Simulation summary

[r2SCAN+rVV10] CsMgCl₃ (R3̄m): magnetic moment = 0.00 μB per atom
[HSE06+D3] hexagonal ZnIn₂S₄ (P6₃mc): magnetic moment = 0.00 μB per atom
[GGA-PBE] LaN₂ (C2/c): magnetic moment = 0.00 μB per atom
[r2SCAN meta-GGA] Lu₅IrPb₂ (Cmcm): magnetic moment = 0.00 μB per atom
[r2SCAN meta-GGA] YRhSb (Pnma): magnetic moment = 0.00 μB per atom
[r2SCAN meta-GGA] YZrN₂ (P4/mmm): magnetic moment = 0.00 μB per atom
[GGA-PBE] CaFe₂O₄ (C222₁): magnetic moment = 0.00 μB per atom
[r2SCAN meta-GGA] Ca₃Cu₂O₄Cl₂ (I4/mmm): magnetic moment = 0.00 μB per atom
[r2SCAN meta-GGA] LiScAs (Pnma): magnetic moment = 0.28 μB per atom
[r2SCAN meta-GGA] BaPb₂IF₅ (P4/nmm): magnetic moment = 0.00 μB per atom
[r2SCAN+D4] Bi₂Ge₂Te₂Se₃ (P3̄m1): magnetic moment = 0.00 μB per atom
[r2SCAN meta-GGA] NaLa2Ni2N3 (I4/mmm): magnetic moment = 0.00 μB per atom